Computed values

Compound	Space group	Theory	Remark	Magnetic moment [μB/formula unit]
Ag2MnSnBr6	R-3	r²SCAN+U+rVV10	-	0.00
NaSc2O3	P-3m1	DFT-r2SCAN	-	0.00
silver tricyanomethanide	R-3c	DFT-r2SCAN	-	0.00
Rb2Fe2Cl7	C2/m	r²SCAN+U+rVV10	-	0.00
Ta2RuCo	P4/mmm	optB86b-vdW	not the ground state	1.03
Sr2HgWO6	Fm-3m	DFT-HSE06	-	0.00
Ag2Zn2O5	P4_2mc	DFT-r2SCAN	-	0.00
Ba2CrPuO6	Fm-3m	r²SCAN+U	-	0.00
LaCeH6	R-3m	DFT-r2SCAN	another spin order may be lower	1.00
Sb2TaReO8	I-4	DFT-r2SCAN	-	0.14
CsBa2Pd2Si15	R3	DFT-r2SCAN	-	0.00
TiNbMo2O6	R3	WC	another spin order may be lower	1.69
K2GeH2	P-1	DFT-r2SCAN	the magnetic order is undecided	0.23
CuIn4AlO8	F-43m	DFT-PBEsol	-	0.22
alpha-sodium disilicate	-	DFT-r2SCAN	-	0.00
SrCaVWO6	P-1	DFT-HSE06	-	0.00
V2Pd3Au3	Fmmm	DFT-HSE06	another spin order may be lower	5.48
FeNiP4	P2/m	DFT (LDA)	other calculations of this phase find no net moment	0.55
ZnV3O7	Pnma	r²SCAN+U	-	3.00
GeVO(PO4)	P-1	DFT-HSE06	the magnetic order is undecided	0.00
Fe2PtNi9	P-3m1	PW91	another spin order may be lower	11.56
(NS2Cl4)2(SO4)	P1	r²SCAN+D3	-	0.00
Ba4Zr3TiO12	I4mm	DFT-HSE06	-	0.00
Cs3TiF7	P4/mbm	r²SCAN+rVV10	-	0.00
germanium phosphide	I4mm	r²SCAN+rVV10	-	0.00
Ir2ZrAl	P4/mmm	DFT-r2SCAN	-	0.00
Fe4ZnGa	C2/m	WC	-	8.92
CoBe2	P-62m	DFT-r2SCAN	the magnetic order is undecided	1.09
Pt2GeP2S	Pc	DFT-HSE06	-	0.00
Al3VO6	P-1	r²SCAN+U	-	0.00
PbThCl6	F222	DFT-PBE	-	0.00
NiSe4	C2/c	r²SCAN+rVV10	the magnetic order is undecided	0.00